* trigonal Ni₆O₅(O₂) [P3̄m1]: r2SCAN+U unit cell volume (Z = 1) 119.7 Å³
* CaAgPO4 [I-4]: PBEsol unit cell volume (Z = 2) 228.0 Å³, volume per atom 16.29 Å³
* trigonal BaTe₂O₆ [P312]: r2SCAN+rVV10 unit cell volume 149.3 Å³, number of atoms in the cell 9
* trigonal Li₂TeF₆ [P3̄1m]: r²SCAN unit cell volume (Z = 1) 102.6 Å³
* orthorhombic InAlO₃ [Cmc2₁]: HSE06+D3(BJ) unit cell volume (20 atoms) 237.3 Å³
* tetragonal ScZr₂As [P4₂/n]: r²SCAN unit cell volume (32 atoms) 666.6 Å³
* orthorhombic Rb₂PtH₂I₂ [Pmm2]: r2SCAN+rVV10 unit cell volume (7 atoms) 219.4 Å³
* tetragonal Sn₂SeS [P4/mmm]: PET-MAD-S 1.6 (machine-learned potential) unit cell volume (4 atoms) 104.5 Å³
* orthorhombic W₃CP [Cmcm]: r²SCAN unit cell volume 256.2 Å³, number of formula units Z 4
* hexagonal BaCaP₂ [P6̄m2]: HSE06 unit cell volume 115.9 Å³, number of formula units Z 1
* MgZnO2 [P3m1]: LDA unit cell volume 183.4 Å³, number of formula units Z 4, volume per atom 11.46 Å³
* defect chalcopyrite zinc indium selenide: PET-OMAD-S (machine-learned potential) unit cell volume 370.4 Å³, number of atoms in the cell 14
* Zr2AgZn [P4mm]: r²SCAN unit cell volume 77.80 Å³, number of formula units Z 1, volume per atom 19.45 Å³
* rhombohedral BVC₂ [R3m]: PBE unit cell volume (hexagonal axes) 107.7 Å³, number of formula units Z 3
* monoclinic Zr₄Mo [C2/m]: EAM (force field) unit cell volume 211.7 Å³, number of atoms in the cell 10, volume per atom 21.17 Å³
* monoclinic Li₂In₂SiS₆ [Cc]: r²SCAN unit cell volume (Z = 4) 983.0 Å³
* monoclinic CrCoSi₆P₆ [P2₁]: PBE unit cell volume (28 atoms) 458.4 Å³
* Li2PbZnO4 [I-4]: r²SCAN unit cell volume 196.6 Å³, number of formula units Z 2, volume per atom 12.29 Å³
* tetragonal Ba₃Fe₂O₅F₂ [I4/mmm]: r²SCAN unit cell volume 356.9 Å³, number of atoms in the cell 24, volume per atom 14.87 Å³
* In2Al3P2Sb3 [R3m]: PBEsol unit cell volume (hexagonal axes) 827.3 Å³, number of formula units Z 3
* perovskite-type rubidium niobate [Amm2]: PET-MAD-S 1.6 (machine-learned potential) unit cell volume 138.9 Å³, number of formula units Z 2, volume per atom 13.89 Å³
* monoclinic Li₅IrO₄ [C2/m]: r²SCAN unit cell volume (20 atoms) 199.0 Å³
* cubic ZrRuCoGa [F4̄3m]: HSE06 unit cell volume 230.3 Å³, number of atoms in the cell 16
* tetragonal K₂AuBr₄ [P4/mmm]: PBEsol unit cell volume 232.3 Å³, number of atoms in the cell 7